DFT results

Ba<sub>3</sub>AsClBr<sub>2</sub> [P4/mmm] by r2SCAN meta-GGA -> volume 40 Å³/atom
Be<sub>8</sub>MgC<sub>3</sub>N<sub>2</sub> [I-4m2] by r2SCAN+rVV10 -> volume 7 Å³/atom
LuBiO3 [Pnma], holes by HSE06 with spin–orbit coupling -> Seebeck coefficient at 900 K (doping 1e+18 per cm³) 738 μV/K, Seebeck coefficient at 900 K (doping 1e+19 per cm³) 540 μV/K, Seebeck coefficient at 900 K (doping 1e+20 per cm³) 344 μV/K, Seebeck coefficient at 900 K (doping 1e+21 per cm³) 165 μV/K
Mg<sub>8</sub>Sn<sub>2</sub>Bi intermetallic [C2/m] by r2SCAN meta-GGA -> reflectance (450 nm) 71 %, reflectance (550 nm) 70 %, reflectance (633 nm) 71 %, reflectance (650 nm) 70 %
V<sub>2</sub>O<sub>9</sub>Se<sub>2</sub> [P2<sub>1</sub>/c], Mo incorporated on the vanadium sublattice (Mo<sub>V</sub>), 4e Wyckoff site, (x, y, z) = (0.04, 0.17, 0.43) by HSE06 hybrid DFT -> transition level above valence band (+1/0) 2.40 eV, transition level below conduction band (+1/0) 0.90 eV
Zn<sub>2</sub>Rb<sub>2</sub>AsP [P-6m2], O incorporated on the As sublattice (OAs), under the most favorable growth conditions for the defect by r2SCAN+rVV10 with HSE06 band edges (remark: further charges may be stable) -> formation energy with Fermi level in mid gap 2.46 eV
SnPtO4 [I41md], (110) surface, 11.6 Å film by HSE06 hybrid DFT -> computed smallest direct gap 1.831 eV
wurtzite ZnO [P63mc], N on O's site next to interstitial H by HSE06 hybrid DFT (remark: N_O–H_i(+4) may not be converged) -> transition level above valence band (+4/+1) 0.02 eV, transition level below conduction band (+4/+1) 2.51 eV
ScMn<sub>2</sub>B<sub>4</sub> (scandium manganese boride) [Immm] by r2SCAN meta-GGA -> nearest neighbours (B–B) 1.78 Å, nearest neighbours (Mn–B) 2.17 Å, nearest neighbours (Sc–B) 2.42 Å
BI<sub>3</sub> [P6<sub>3</sub>/m] by rev-vdW-DF2 -> density 4.31 g/cm³ [experiment: density = 3.96 g/cm³ (298 K)]
TbZrPt<sub>6</sub> intermetallic [P4/mmm] by r2SCAN meta-GGA -> shear modulus 90 GPa, Young's modulus 236 GPa
Cs<sub>2</sub>PtSb<sub>2</sub> (cesium platinum antimonide) [Cmcm] by r2SCAN+rVV10 -> energy above hull 0.0 meV/atom, cohesive energy 3.26 eV/atom, density 6.10 g/cm³, formation energy with spin-orbit coupling -0.592 eV/atom
B<sub>4</sub>PAsSb<sub>2</sub> [Pmm2], N incorporated on the As sublattice (NAs), 1 out of 8 by r2SCAN meta-GGA -> lattice constant a 3.477 Å, lattice constant b 3.481 Å, lattice constant c 9.890 Å, mean distance from the doped site to its 4 nearest neighbours 1.734 Å, change in volume per atom -1.923 %
MgZn2O3 [P3m1] by DFT (PBEsol) -> lowest optical phonon at the zone centre (negative if imaginary) 77.02 cm⁻¹
Sr3AlP3 [Pnma], at 300 K by r2SCAN+rVV10 -> frequency below which heat is carried in 100 nm grains (50%) 63 cm-1, frequency below which heat is carried in 100 nm grains (90%) 184 cm-1
CuGa<sub>x</sub>B<sub>1−x</sub>S<sub>2</sub> (x = 0.5) [I-42d], random solid solution by r2SCAN meta-GGA -> mean nearest neighbour distances (Ga–S) 2.27 Å, mean nearest neighbour distances (B–S) 1.97 Å
bismuth replacing silicon at the interface between NiSi<sub>2</sub>(001) and Si(001), at a coverage of 0.84 × 10¹⁴ atoms cm⁻² by r2SCAN meta-GGA (remark: an idealized interface; this method failed its lab check) -> segregation energy (from the interior of Si) -0.22 eV, segregation energy (from the interior of NiSi2) -1.61 eV
HgSe [Pnma], -2.25% biaxial strain in the (100) plane by r2SCANh -> computed smallest direct gap 0.810 eV [experiment: unstrained HgSe (F-43m): band gap = 0.0 eV (zero-gap material)]
KNa<sub>3</sub>MoO<sub>5</sub> (potassium sodium molybdenum oxide) [C2/m] by r2SCAN meta-GGA -> nearest neighbours (Mo–O) 1.81 Å, nearest neighbours (Na–O) 2.25 Å, nearest neighbours (K–O) 2.83 Å
Ti6SiN4 [Cmcm] by PBEsol+DMFT at 600 K -> magnetic ions' share of the states at the poorer edge of the gap by DMFT, taken as 0 if there is no gap or a wide band sets it 0.00 %
Co<sub>2</sub>Te<sub>3</sub> (cobalt telluride) [R-3c] by r2SCAN meta-GGA -> shear modulus 47.1 GPa, Young's modulus 117 GPa, Poisson ratio 0.24, density 7.93 g/cm³, hydrostatic bulk modulus 74.4 GPa, universal anisotropy index 0.09
PtNi2Si [I-4m2] by MACE-MPA-0 (machine-learned potential) -> formation energy -0.4 eV/atom
AuY<sub>8</sub>P<sub>3</sub>S<sub>4</sub> [R-3m] by r2SCAN meta-GGA -> formation energy -2.0 eV/atom
TeSe<sub>2</sub> [C2/m] by r2SCAN+rVV10 -> magnetic moment 0.0 μB/atom